Computed values

sodium gallium oxide Na2Ga2O3 (space group #12)
functional: r²SCAN+SOC
valence spin splitting: 0.00 meV
valence spin splitting coefficient α: 0.00 eV Å
conduction spin splitting: 0.00 meV
conduction spin splitting coefficient α: 0.00 eV Å